Computed values

| crystal | space group | functional | result |
|---|---|---|---|
| In2 S1 Te1 | #166 | DFT-PBE | unit cell volume (hexagonal axes, 12 atoms) 320.1 Å³; volume per atom 26.68 Å³ |
| Cu4Ge2SeS5 | P1 | DFT-r2SCAN | unit cell volume 225.4 Å³; number of formula units Z 1; volume per atom 18.78 Å³ |
| Al1 W1 | #63 | DFT-HSE06 | unit cell volume 120.7 Å³; number of atoms in the cell 8 |
| C10H4Cl2N4Se4 | #14 | r2SCAN+D3(BJ)-ATM | unit cell volume (48 atoms) 706.0 Å³; volume per atom 14.71 Å³ |
| double perovskite Ba2ScNbO6 | #225 | DFT-PBEsol | unit cell volume 548.8 Å³; number of formula units Z 4; volume per atom 13.72 Å³ |
| monoclinic KClO3 | #11 | AM05 | unit cell volume (10 atoms) 186.9 Å³ |
| Cu2NiPd4 | C2/m | DFT-r2SCAN | unit cell volume (Z = 2) 189.3 Å³ |
| Hf3 S8 Zr1 | #12 | PET-OMat-S+D3(BJ) (machine-learned potential) | unit cell volume 517.8 Å³; number of formula units Z 2 |